Computed values

Task: estimate the DFT (PBE) result for rhombohedral Ba₂NiB₆O₁₂ (space group R-3) (remark: another spin order may be lower).
Answer: magnetic moment 2.00 μB per formula unit

Q: What does DFT (PBE) give for Ta5Al3B (space group P63/mcm)?
A: The magnetic moment is 0.00 μB per formula unit.

Q: What does r2SCAN meta-GGA give for monoclinic Cu₂PdO₃ (space group C2/c)?
A: The magnetic moment is 0.00 μB per formula unit.

Task: estimate the r2SCAN meta-GGA result for monoclinic PbLa₃BiO₄(SO₄)S₂ (space group Cc).
Answer: magnetic moment 0.00 μB per formula unit

Q: What does r2SCAN meta-GGA give for cubic CeIr₂Zn₂₀ (space group Fd-3m)?
A: The magnetic moment is 0.85 μB per formula unit.

Task: estimate the r2SCAN meta-GGA result for PtRh2O4 (space group Pmmn).
Answer: magnetic moment 0.00 μB per formula unit

Q: What does r2SCAN meta-GGA give for Mn4Cu3Ga (space group P4/mmm)?
A: The magnetic moment is 0.00 μB per formula unit.

Q: What does r2SCAN meta-GGA give for cubic Mo₃Zn₃C (space group Fd-3m)?
A: The magnetic moment is 0.00 μB per formula unit.

Task: estimate the r2SCAN meta-GGA result for tetragonal Sc₃ZnH₄ (space group P4/mmm).
Answer: magnetic moment 0.00 μB per formula unit

Task: estimate the r2SCAN meta-GGA result for Ba4Be4Si19 (space group R3c).
Answer: magnetic moment 0.00 μB per formula unit

Q: What does r²SCAN+rVV10 give for NaLaS2 (space group P-3m1)?
A: The magnetic moment is 0.00 μB per formula unit.

Q: What does DFT-LDA give for MnFe3Co2 (space group Cmmm) (remark: another spin order may be lower)?
A: The magnetic moment is 12.47 μB per formula unit.

Q: What does r2SCAN meta-GGA give for Ti3B16O6N16 (space group P-3)?
A: The magnetic moment is 0.00 μB per formula unit.

Task: estimate the r2SCAN meta-GGA result for Sr10Fe10O29 (space group Pmmm).
Answer: magnetic moment 0.00 μB per formula unit

Task: estimate the r²SCAN+rVV10 result for tetragonal GaZr₂GeTe₂ (space group P-4m2).
Answer: magnetic moment 0.00 μB per formula unit

Task: estimate the r²SCAN+D4 result for monoclinic Nb₂O₄BrF (space group Cm).
Answer: magnetic moment 0.00 μB per formula unit